DFT results

[MACE-MPA-0 (machine-learned potential)] Ti4LiCu (space group Cmmm): unit cell volume (12 atoms) = 188.0 Å³
[rMS-RPBEl] Mg2PdNi (space group P4/mmm): unit cell volume = 60.44 Å³, number of formula units Z = 1
[GGA-PBE] GeSi4C5 (space group I-4m2): unit cell volume (20 atoms) = 216.5 Å³
[r2SCAN+rVV10] PdTe (palladium monotelluride) (space group P21/c): unit cell volume (8 atoms) = 174.2 Å³, volume per atom = 21.78 Å³
[PET-OMAD-S (machine-learned potential)] Mg4ZnCd3Al4 (space group P-43m): unit cell volume = 257.1 Å³, number of formula units Z = 1
[Stillinger-Weber (force field)] Cd2HgSeTe2 (space group P3m1): unit cell volume (6 atoms) = 191.4 Å³
[MACE-MPA-0 (machine-learned potential)] VTaC2 (space group P-6m2): unit cell volume = 39.94 Å³, number of formula units Z = 1
[HSE] MoAu6Zn (space group P4/mmm): unit cell volume (Z = 1) = 139.1 Å³
[GGA-PBEsol] Ti3MoN2 (space group C2): unit cell volume = 146.0 Å³, number of atoms in the cell = 12
[MACE-MPA-0 (machine-learned potential)] Ta4NbVC2N4 (space group P3m1): unit cell volume = 128.9 Å³, number of formula units Z = 1, volume per atom = 10.74 Å³
[GFN1-xTB (tight binding)] InAl4P5 (space group R3m): unit cell volume (hexagonal axes) = 674.3 Å³, number of formula units Z = 3
[GGA-PBEsol] Hf2MoPd (space group P4/mmm): unit cell volume (Z = 1) = 70.54 Å³, volume per atom = 17.63 Å³
[PET-MAD-S 1.6 (machine-learned potential)] InAl3As4 (space group P-43m): unit cell volume = 193.5 Å³, number of formula units Z = 1, volume per atom = 24.19 Å³
[r2SCAN+rVV10] RbAgReBr6 (space group P-31c): unit cell volume (Z = 2) = 615.8 Å³
[PET-OMAD-S (machine-learned potential)] ZnO (space group I4/m): unit cell volume (Z = 8) = 224.5 Å³, volume per atom = 14.03 Å³
[r2SCAN+rVV10] BaYAuTe3 (space group Cmcm): unit cell volume = 758.6 Å³, number of atoms in the cell = 24
[GGA-PBE] TaNbCN (space group Cm): unit cell volume (16 atoms) = 179.9 Å³
[MACE-MPA-0 (machine-learned potential)] CdZn3Sn2O8 (space group Imm2): unit cell volume = 356.7 Å³, number of formula units Z = 2
[PET-OMat-S+D3(BJ) (machine-learned potential)] RbLiCl2 (space group Cmcm): unit cell volume = 418.6 Å³, number of formula units Z = 4
[GGA-PBEsol] RbPd4H3 (space group P4/mmm): unit cell volume (Z = 1) = 117.7 Å³, volume per atom = 14.71 Å³
[r²SCAN] MgGa2O4 (magnesium gallate) (space group Pnma): unit cell volume = 264.6 Å³, number of atoms in the cell = 28
[r²SCAN] CsTh5Rh16Ge10As4 (space group P4/mmm): unit cell volume (36 atoms) = 667.4 Å³
[GGA-PBEsol] HfZr2O (space group C2): unit cell volume = 274.7 Å³, number of atoms in the cell = 16
[r²SCAN] Ca3NF3 (space group P21/m): unit cell volume (Z = 2) = 211.9 Å³